{"compound": "ScIn2AlN4", "space_group": "R-3m", "method": "DFT (PBEsol)", "remark": "without LO-TO splitting", "highest-frequency Γ mode without LO–TO splitting [cm-1]": 633}
{"compound": "tetragonal MnZn3Se4", "space_group": "I-42m", "system": "(001) surface, outermost layer half a plane of Zn, subsurface 2 Se, from the bulk band edges", "method": "hybrid DFT (HSE06)", "valence band maximum below the vacuum level [eV]": 6.0}
{"compound": "hexagonal Ga3Ag3Mg10", "space_group": "P-62m", "method": "DFT (r2SCAN)", "avg. Bader vol. (Mg) [Å^3]": 7.8, "avg. Bader vol. (Ag) [Å^3]": 40.2, "avg. Bader vol. (Ga) [Å^3]": 39.5}
{"compound": "tetragonal Fe2La2O3S2", "space_group": "I4/mmm", "method": "DFT (r2SCAN)", "shear modulus [GPa]": 49.8, "Young's modulus E [GPa]": 127, "Poisson ratio": 0.28, "D_calc [g/cm^3]": 5.70, "bulk modulus B [GPa]": 88.6, "universal anisotropy index A^U": 0.52}
{"compound": "amorphous Fe61B20P19", "method": "DFT (r2SCAN)", "remark": "a learned potential made the glass", "material density [g/cm^3]": 6.69}
{"compound": "trigonal Sn2Hf4CN", "space_group": "P-3m1", "method": "DFT (r2SCAN)", "ħω_p [eV]": 5.16, "r.m.s. Fermi speed [×10⁵ m/s]": 7.32, "ρ_0λ product [×10⁻¹⁶ Ω m²]": 14.3, "minimum unscreened plasma frequency [eV]": 2.87, "max. plasma freq. [eV]": 5.98, "resistivity × MFP along the best axis [×10⁻¹⁶ Ω m²]": 10.9}
{"compound": "tetragonal Sn3Pd12Te", "space_group": "P4/mmm", "method": "DFT (r2SCAN)", "electronic density of states N(E_F) with SO coupling [per eV per atom]": 0.32}
{"compound": "monoclinic URh2Li3S6", "space_group": "C2/m", "method": "DFT (r2SCAN)", "energy above the hull (EAH) [meV/atom]": 33, "cohesive energy (E_coh) [eV atom⁻¹]": 4.47, "D_calc [g/cm^3]": 5.33, "E_form (SOC) [eV atom⁻¹]": -1.231}
{"compound": "tetragonal CdCuAgSiS4", "space_group": "I-4", "system": "vanadium incorporated on the Cu sublattice, at the chemical potential limit most favorable to the defect", "method": "r2SCAN with HSE06 band edges", "midgap formation energy [eV]": 1.86}
{"compound": "trigonal Mg2B", "space_group": "P-3m1", "system": "(0001) surface, outermost layer Mg, subsurface Mg and 2 B", "method": "DFT (r2SCAN)", "surface energy [J/m2]": 0.7}
{"compound": "TlCuPS3", "space_group": "P21/c", "method": "r2SCAN shifted to the HSE06 gap", "refractive index at 589 nm for light polarized along b": 2.64, "refractive index at 589 nm for light polarized at 53° to a": 2.67, "589 nm refractive index for polarization 12° off the c-axis": 2.78}
{"compound": "orthorhombic WSeS", "space_group": "Pnma", "system": "temperature: 300", "method": "r2SCAN+rVV10", "LTC in the direction of easiest heat flow at 300 K from the phonon Boltzmann equation at the r2SCAN level [W/(m K)]": 80.07, "mean κ_lat at 300 K with no phonon–isotope scattering (r2SCAN phonon BTE) [W/(m K)]": 51.68, "four-phonon scattering fraction for heat-carrying modes at 300 K from the Boltzmann transport equation with r2SCAN [%]": 2.3, "cutoff MFP giving half of the total lattice thermal conductivity at 300 K by the BTE with the r2SCAN meta-GGA [nm]": 189.1, "κ_L along a at 300 K (BTE, r2SCAN) [W/(m K)]": 2.41, "lattice contribution to the thermal conductivity along b at 300 K (Boltzmann transport, r2SCAN meta-GGA) [W/(m K)]": 80.07}
{"compound": "hexagonal In3RhY8", "space_group": "P63mc", "method": "DFT (r2SCAN)", "⟨q_Bader⟩(Y) [e]": 1.34, "⟨q_Bader⟩(Rh) [e]": -3.37, "⟨q_Bader⟩(In) [e]": -2.44}
{"compound": "triclinic C15H8Br2N2", "space_group": "P-1", "method": "r2SCAN+rVV10", "formation energy [eV atom⁻¹]": 0.2}
{"compound": "monoclinic ScBiSr2O6", "space_group": "P21/c", "system": "T = 300 K", "method": "DFT (r2SCAN)", "50% quantile of the κ_L-weighted phonon frequency distribution [cm-1]": 52, "90% quantile of the κ_L-weighted phonon frequency distribution [cm-1]": 155}
{"compound": "USTe", "space_group": "P4/nmm", "method": "SevenNet-l3i5 (machine-learned potential)", "G_VRH [GPa]": 21.46, "E_Hill [GPa]": 58.58, "C11 [GPa]": 89.90, "C12 [GPa]": 67.97, "C13 [GPa]": 57.30, "C33 [GPa]": 105.8}